DFT results

[DFT-HSE06] KRbCO3 (C2/c, #15): calculated smallest direct gap = 5.73 eV, calculated band gap including spin-orbit coupling = 5.73 eV
[DFT-HSE06] CrCoY2O6 (P2_1/c, #14): calculated smallest direct gap = 3.32 eV
[DFT-r2SCAN] BaAlSi4O3N5 (Cmc21): calculated smallest direct gap = 3.71 eV
[DFT-HSE06] CaSb2F12 (C2, #5): calculated smallest direct gap = 7.31 eV, calculated band gap including spin-orbit coupling = 7.26 eV, calculated lowest direct energy gap with spin–orbit effects = 7.30 eV
[DFT-HSE06] AlCuAgF6 (P-31c, #163): calculated smallest direct gap = 3.30 eV
[DFT-HSE06] Y2GeO5 (Pnma): calculated smallest direct gap = 5.79 eV, calculated band gap including spin-orbit coupling = 5.41 eV
[DFT-HSE06] W2InLiO8 (C2/c, #15): calculated smallest direct gap = 4.73 eV, calculated band gap including spin-orbit coupling = 4.61 eV, calculated lowest direct energy gap with spin–orbit effects = 4.73 eV
[DFT-r2SCAN] Ti2Sc2O7 (C2/m, #12): calculated smallest direct gap = 4.34 eV